{"formula": "tetragonal Bi2CuZnPd10", "sg": "No. 139", "xc": "r2SCAN", "unit cell volume [Å³]": 476.6, "number of atoms in the cell": 28, "volume per atom [Å³]": 17.02}
{"formula": "orthorhombic RhBaSi2", "sg": "No. 63", "xc": "r2SCAN", "unit-cell volume (Z = 4) [Å³]": 346.6}
{"formula": "tetragonal AlMg2SrGe", "sg": "No. 107", "xc": "PET-MAD-S 1.6 (machine-learned potential)", "unit cell volume [Å³]": 730.6, "number of formula units Z": 6, "volume per atom [Å³]": 24.35}
{"formula": "rhombohedral WRuO6", "sg": "No. 148", "xc": "r²SCAN+rVV10", "cell volume (hexagonal axes) [Å³]": 290.2, "number of formula units Z": 3}
{"formula": "monoclinic AuAg3CsRbAs2", "sg": "No. 8", "xc": "r²SCAN+SOC", "volume of the conventional unit cell [Å³]": 541.4, "number of formula units Z": 2}
{"formula": "monoclinic tricalcium tungstate (Ca3WO6)", "sg": "No. 12", "xc": "OFR2", "cell volume V [Å³]": 259.8, "number of atoms in the cell": 20, "volume per atom [Å³]": 12.99}
{"formula": "rhombohedral GaNi2La", "sg": "No. 166", "xc": "r2SCAN", "unit cell volume (hexagonal axes, 12 atoms) [Å³]": 218.4, "volume per atom [Å³]": 18.20}
{"formula": "Ba2TiZrO6", "sg": "Amm2", "xc": "SevenNet-l3i5 (machine-learned potential)", "conventional cell volume [Å³]": 292.1, "number of atoms in the cell": 20}
{"formula": "trigonal barium metatantalate (BaTa2O6)", "sg": "No. 162", "xc": "PET-OMat-S (machine-learned potential)", "unit cell volume (Z = 1) [Å³]": 145.2}
{"formula": "hexagonal Zn2CuRh3Mg3", "sg": "No. 189", "xc": "r2SCAN", "unit cell volume [Å³]": 129.6, "number of atoms in the cell": 9}
{"formula": "Na2LiWO3F3", "sg": "R3", "xc": "r²SCANh", "conventional cell volume (hexagonal axes) [Å³]": 366.1, "number of formula units Z": 3}
{"formula": "Sr2Au7Bi", "sg": "P-4m2", "xc": "r2SCAN", "cell volume V [Å³]": 238.4, "number of atoms in the cell": 10}